anatase TiO2 (I41/amd), +3% biaxial strain in the (110) plane by DFT-PBEsol => computed energy band gap 2.12 eV [experiment: unstrained TiO2 (anatase, I41/amd): band gap = 3.2 eV (bulk value)]
Al2 Cu3 Y1 (Cmmm, #65) by DFT (r2SCAN) => computed energy band gap 0.00 eV
KMgI3 (P63/mmc) by hybrid DFT (HSE06) => computed energy band gap 3.67 eV
Ni3 Pt1 Si4 (Pm, #6) by r2SCAN+rVV10 => computed energy band gap 0.00 eV